DFT results

Formula & Space group & Functional & Magnetic moment [μB per formula unit] \\
\hline
CaOsBeH6 & P3m1 & DFT (PBE) & 0.00 \\
SrZr2ON2 & P-3m1 & DFT (r2SCAN) & 0.00 \\
Pu(BF₄)₃ & No. 176 & DFT (r2SCAN) & 5.00 \\
BaPbGaTaO₆ & No. 216 & DFT (r2SCAN) & 0.00 \\